First-principles data

| compound | symmetry | case | method | Seebeck coefficient at 900 K (doping 1e+18 per cm³) [μV/K] | Seebeck coefficient at 900 K (doping 1e+19 per cm³) [μV/K] | Seebeck coefficient at 900 K (doping 1e+20 per cm³) [μV/K] | Seebeck coefficient at 900 K (doping 1e+21 per cm³) [μV/K] |
|---|---|---|---|---|---|---|---|
| Sr3CaSe4 | Cmmm | electrons | r²SCAN + SOC | -636 | -438 | -245 | -89 |